Calculated properties

Crystal; Space group; Functional; Result
orthorhombic Cd3ZnS4; Pmm2; LDA; "conventional cell volume 182.6 Å³; number of formula units Z 1; volume per atom 22.83 Å³"
monoclinic MnCoOS; Cm; PBE; "conventional cell volume 109.7 Å³; number of atoms in the cell 8"
InSeCl7; P1; r2SCAN+D3(BJ); conventional cell volume (18 atoms) 506.1 Å³
rhombohedral CoPd2PtTe6; R-3; r2SCAN+rVV10; "conventional cell volume (hexagonal axes) 684.5 Å³; number of atoms in the cell 30"
cubic Cu3PTe4; P-43m; r2SCAN+SOC; conventional cell volume (Z = 1) 205.9 Å³
scheelite-type BaWO4; I41/a; rVV10; "conventional cell volume 408.5 Å³; number of atoms in the cell 24"
NbPd4; I4/m; LDA; "conventional cell volume 145.5 Å³; number of formula units Z 2"
CdCa4O5; C2/m; SevenNet-l3i5 (machine-learned potential); conventional cell volume (20 atoms) 280.9 Å³
cubic CaCl2; Fm-3m; SevenNet-0 (machine-learned potential); "conventional cell volume 308.0 Å³; number of formula units Z 4"
cubic Ba4Au3Ge20; Pm-3n; r2SCAN0; "conventional cell volume 1252 Å³; number of atoms in the cell 54; volume per atom 23.19 Å³"
rhombohedral CrGeSe3; R-3; r2SCAN+rVV10; conventional cell volume (hexagonal axes, Z = 6) 675.0 Å³
TiO2(B); -; LDA; "conventional cell volume (24 atoms) 276.1 Å³; volume per atom 11.51 Å³"